| compound | symmetry | case | functional | distance from hydrogen to the furthest atom in its first coordination sphere [Å] | mean ε$_{trans}$ [%] |
|---|---|---|---|---|---|
| C$_6$H$_8$Al$_2$O$_4$ | P-1 | under uniaxial strain of -1% in the [001] direction | rVV10 | 1.097 | 0.342 |